With r2SCAN+rVV10, we obtain for an ordered GeTe0.25Se0.75(010) slab (space group Pmn21) (outermost layer 2 Ge, subsurface 2 Se) a calculated electronic band gap of the surface of 0.67 eV.